Calculated properties

* TiPd3Au2 in Cmmm: BEEF-vdW ΔEf -0.40 eV per atom
* weberite-type Ag2Te2O7, free holes: r2SCAN+SOC (remark: The undoped crystal's own electrons and holes change the coefficient by 10 μV/K or more up to 10²¹ per cm³ at 300 K, up to 10²¹ at 600 K and up to 10²¹ at 900 K, and the second set's often at heavier doping and lower temperature too. Those values, of which some even have their sign reversed, hang on the overlap, and on giving electrons and holes the same relaxation time. r2SCAN can close a real gap. HSE06 gives these bands a gap of 0.65 eV; The holes are so heavy that they may hop rather than move in bands, which the calculation assumes) absolute Seebeck coefficient S(T = 300 K) at doping level N = 1e+18 cm⁻³ -67 μV K⁻¹, absolute Seebeck coefficient S(T = 300 K) at doping level N = 1e+19 cm⁻³ -66 μV K⁻¹, absolute Seebeck coefficient S(T = 300 K) at doping level N = 1e+20 cm⁻³ -51 μV K⁻¹, absolute Seebeck coefficient S(T = 300 K) at doping level N = 1e+21 cm⁻³ 70 μV K⁻¹
* MgInGaF6 in P312: r2SCAN meta-GGA stiffness coefficient c11 85.1 GPa, stiffness coefficient c12 43.0 GPa, stiffness coefficient c13 25.7 GPa, stiffness coefficient c33 45.6 GPa, stiffness coefficient c44 10.1 GPa, stiffness coefficient c15 3.7 GPa
* CaY3Pt8 in P3m1, trigonal: r2SCAN meta-GGA ε1 at 633 nm -0.36, imaginary part of the dielectric function at 633 nm 20
* As2Te2Se in P21/c, temperature: 600, bands: hse06, carriers: electrons, doping: 19: strained cells' levels (r2SCAN, without spin-orbit coupling) CBM deformation potential E_def 1.3 eV
* Sc2Te3 in P21/m, electrons: HSE06+SOC absolute Seebeck coefficient S(T = 900 K) at doping level N = 1e+18 cm⁻³ 25 μV K⁻¹, absolute Seebeck coefficient S(T = 900 K) at doping level N = 1e+19 cm⁻³ -346 μV K⁻¹, absolute Seebeck coefficient S(T = 900 K) at doping level N = 1e+20 cm⁻³ -311 μV K⁻¹, absolute Seebeck coefficient S(T = 900 K) at doping level N = 1e+21 cm⁻³ -123 μV K⁻¹
* NpO2F2, sheet, two layers, parallel, O over O: HSE06 hybrid DFT total magnetic moment per atom 0.20 μB per atom
* Sr9CaSi6 in I4/m: HSE06 hybrid DFT calculated band-gap energy 0.00 eV
* C18H20N4NiO6 in P-1, triclinic: r2SCAN+rVV10 per-atom electron population of the occupied C(2p) states 2.7, centre of gravity of the occupied C 2p states with respect to the top of the valence band -5.47 eV, per-atom electron population of the occupied O(2p) states 4.8, centre of gravity of the occupied O 2p states with respect to the top of the valence band -4.49 eV
* Rb2ErInI6 in R-3, rhombohedral: r2SCAN+rVV10 ab-plane effective electron mass 0.68 mₑ, effective mass of electrons along the crystallographic c axis 1.0 mₑ
* zinc-blende AlP in F-43m, cubic: derived from AMSET without the carriers' screening of phonons (r2SCAN's bands fitted to HSE06's, with spin-orbit coupling), and from the phonons' Boltzmann equation (r2SCAN+rVV10) n-type zT_max at 600 K with κ_lat extrapolated from 300 K 0.0262
* GaSb(110)–Cd interface: r2SCAN meta-GGA interfacial energy per unit area (γ_int) 0.44 J m⁻²
* Ca5Pd2Bi in I4/mcm, tetragonal: r2SCAN meta-GGA smallest palladium–palladium separation d_min 2.77 Å, first-neighbor distance r(Ca–Pd) 3.04 Å, first-neighbor distance r(Ca–Bi) 3.39 Å
* Ag2Al2SO3 in Pc: r2SCAN meta-GGA harmonic mean of the directional hole effective masses 2.393 mₑ, largest normal-mode wavenumber at the simulation cell's Brillouin-zone center 898.5 1/cm, alloy formation enthalpy from the Pna21 parent compounds AgAlO2 and AgAlS2 -4.533 meV per atom
* Ba2TmNbO6 in Fm-3m, Tm vacancy: HSE06 hybrid DFT (remark: 4f levels left out) charge-state transition level (3+/2+) referenced to the VBM 1.27 eV, charge-state transition level (3+/2+) under the CBM 3.23 eV
* NiPd9Zn2 in P4/mmm, tetragonal: r2SCAN meta-GGA ωp 4.44 eV, root-mean-square Fermi velocity 3.29 ×10⁵ m/s, ρ0λ product 10.3 ×10⁻¹⁶ Ω m², lowest Drude plasma frequency 4.20 eV, maximum plasma frequency 4.56 eV, figure of merit ρλ along the optimal transport axis 9.81 ×10⁻¹⁶ Ω m²